r2SCAN+U gives Ca₂SnVO₆ in P2₁/c a density of states effective mass for electrons of 5.6 m₀, a N_c at 300 K of 3.4e+20 cm⁻³, an energy of the next same-spin conduction band above the lowest conduction band of 0.00 eV, a ΔE from CBM to opposite-spin CBM of 0.69 eV, an effective hole mass of 5.8 m₀ and a hole DOS effective mass of 5.6 m₀. r2SCAN+rVV10 predicts that BaPbMnS3 in Cmcm has a density of states effective mass for electrons of 2.5 m₀, a N_c at 300 K of 9.9e+19 cm⁻³, an energy of the next same-spin conduction band above the lowest conduction band of 0.00 eV, an effective hole mass of 0.82 m₀, a hole DOS effective mass of 1.4 m₀ and an effective density of states in the valence band at 300 K of 4.3e+19 cm⁻³. r2SCAN shifted to the HSE06 gap predicts that Rb2AgSc3F12 in R-3m has an ordinary-ray index of refraction at a wavelength of 589 nm of 1.45 and an index of refraction along c at a wavelength of 589 nm of 1.50. r2SCAN+rVV10 predicts that Y₄PI₅ in C2/m has a nearest-neighbour bond length d(Y–P) of 2.63 Å and a nearest-neighbour bond length d(Y–I) of 3.07 Å. HISS gives Zr₆AlSnC₂ in Fm3̄m (in the Ti₆AlSnC₂ lattice) an electronic DOS in a window of about ±0.2 eV centered on the Fermi energy of 0.288 states/eV per atom. r2SCAN predicts that Ti₂NbAl₂ in C2/m has a net magnetic moment μ of 0.10 Bohr magnetons per atom. HSE06 gives a sulfur–vacancy defect pair (S_As–V_As) in GaAs (remark: the host may rearrange around S_As–v_As(0); S_As–v_As can rearrange into a lower defect; v_As can rearrange into a lower defect) an association energy for Fermi energy at mid-gap (energy cost of separating the pair) of 0.36 eV and an association energy for neutral pair from neutral constituents (energy cost of separating the pair) of 1.30 eV. r2SCAN gives La₂RuCu in Amm2 a Ru-site V_zz of -4.49 ×10²¹ V/m², an asymmetry parameter of the electric field gradient at Ru of 0.33, a Ru quadrupolar coupling magnitude of 50.0 MHz, a highest ν_NQR(Ru) of 14.7 MHz, a Cu-site V_zz of 4.76 ×10²¹ V/m² and an asymmetry parameter of the electric field gradient at Cu of 0.76. LDA predicts that CaHf₄Zn₅ in P4/mmm has a calculated energy band gap of 0.00 eV. r2SCAN+U predicts that PbMoP2O8 in C2/c has a paramagnetic Curie–Weiss temperature of 694 K. r2SCAN+rVV10 with HSE06 band edges gives 1L-bismuth oxybromide/1L-cadmium iodide (remark: this method failed a lab check: barrier for holes) a valence band offset E_v(CdI₂) − E_v(BiOBr) of 1.27 eV. r2SCAN gives a (0001)-oriented surface of Ba₃Y₄O₉ in R32 (terminated by Y over 3 O, from the bulk band edges) a surface IP of 2.25 eV.